Calculated properties

According to PBEsol, NdVO4 (I41/amd) has a volume of the unit cell of 344.2 Å³, a number of formula units Z of 4 and a volume per atom of 14.34 Å³.
At the PET-OMat-S (machine-learned potential) level, AuPdSn2 (P3m1) shows a volume of the unit cell (Z = 3) of 266.1 Å³.
According to r2SCAN, zincblende AlAs (No. 216) has a volume of the unit cell (8 atoms) of 182.9 Å³.
According to r2SCAN, YRh3As2 (No. 12) has a volume of the unit cell (Z = 6) of 600.5 Å³ and a volume per atom of 16.68 Å³.